DFT results

compound & space group & method & orbital moments (spins along c, Co) [μB] & orbital moments (spins along a, Co) [μB] \\
\hline
tetragonal Zn$_4$Ni$_5$Co & P4/mmm, #123 & r²SCAN + spin-orbit coupling & 0.085 & 0.078 \\